Calculated properties

Se4 Te1 Ti1 (C2/m) by r²SCAN+rVV10 shifted to the HSE06 gap => refractive index n for 589 nm light polarised at 3° to the c axis 1.94, n (E ∥ b, λ = 589 nm) 2.65, refractive index (589 nm, nearly ⊥ bc plane) 3.62